B$_2$Li$_3$O$_6$Sc (space group P312) was studied in r2SCAN, where its magnetic moment equals 0.00 μB per formula unit.
Within r2SCANh, LaGaH6 (space group R-3) is found to have a magnetic moment of 0.00 μB per formula unit.
Within r2SCAN, Mn$_5$Ni$_2$PdPt$_2$ (space group P4/mmm) (remark: another spin order may be lower) is found to have a magnetic moment of 22.61 μB per formula unit.
Within PBEsol, Co$_3$Fe$_2$ (space group P3m1) (remark: doubtful; another spin order may be lower) is found to have a magnetic moment of 9.53 μB per formula unit.
stannite Cu$_2$MnSe$_4$Sn (space group I$\bar{4}$2m) was studied in PBE (remark: other calculations of this phase find no net moment), where its magnetic moment equals 4.70 μB per formula unit.
Within PBE+U, CaCoO$_7$P$_2$ (space group P$\bar{1}$) is found to have a magnetic moment of 0.00 μB per formula unit.
NdO$_4$Sb (space group C2/c) was studied in r2SCAN (remark: 4f moments left out), where its magnetic moment equals 0.00 μB per formula unit.
NiRh$_2$Zn$_3$ (space group P$\bar{3}$m1) was studied in r2SCAN, where its magnetic moment equals 0.00 μB per formula unit.